crystal, space group, method, volume [Å³/atom]
MgAs2, "I4122, #98", GGA-PBEsol, 23.7
La8Ti5ReO24, R-3, r²SCAN+U, 12.4